DFT results

With GGA-PBEsol, we obtain for perovskite BaZrS3 [Pnma] a unit cell volume (20 atoms) of 485.6 Å³.

With GFN1-xTB (tight binding), we obtain for Ge7C [P-43m] a conventional cell volume (Z = 1) of 170.1 Å³.

Calculations on Cs2LiAgTe4 [I-4m2] with r²SCAN yield a cell volume of 578.2 Å³ and a number of formula units Z of 2.

With GGA-PBE, we obtain for In2Cu [I4/mmm] a cell volume (6 atoms) of 126.4 Å³.

With r²SCAN+D3(BJ)-ATM, we obtain for Mg3ZnTe4 [P-43m] a unit cell volume of 256.0 Å³ and a number of formula units Z of 1.

With GGA-PBEsol, we obtain for NbRhPtPd [P4mm] a unit cell volume of 60.13 Å³, a number of atoms in the cell of 4 and a volume per atom of 15.03 Å³.

With GGA-PBEsol, we obtain for Co5Cu [P2/m] a cell volume of 63.16 Å³ and a number of formula units Z of 1.

Calculations on Hf2V2WMo [C2/m] with GGA-PBE yield a conventional cell volume of 206.9 Å³ and a number of formula units Z of 2.

With GGA-PBE, we obtain for CuAu-ordered Ga2PAs [P-4m2] a unit-cell volume of 88.94 Å³, a number of formula units Z of 1 and a volume per atom of 22.24 Å³.

Calculations on Y2Ge2O7 [P43212] with MACE-MPA-0 (machine-learned potential) yield a unit cell volume of 593.0 Å³, a number of formula units Z of 4 and a volume per atom of 13.48 Å³.

Calculations on Cd4Zn2Se2Te3S [P1] with Stillinger-Weber (force field) yield a unit-cell volume (Z = 1) of 339.7 Å³ and a volume per atom of 28.31 Å³.

With PET-OMAD-S (machine-learned potential), we obtain for ordered Mg0.2Zn0.8Se0.8Te0.2 [Cm] a unit cell volume (20 atoms) of 483.8 Å³ and a volume per atom of 24.19 Å³.

Calculations on Nb3CAs [Cmcm] with r²SCAN yield a cell volume V of 296.8 Å³ and a number of formula units Z of 4.

With GGA-PBEsol, we obtain for BaZnO2 [Cmcm] a unit cell volume of 244.3 Å³ and a number of atoms in the cell of 16.

With LDA, we obtain for AgNCO [R3m] a unit cell volume (hexagonal axes, Z = 3) of 158.9 Å³.

With HSE06, we obtain for SrMg2Hg6 [Immm] a cell volume of 454.8 Å³, a number of formula units Z of 2 and a volume per atom of 25.26 Å³.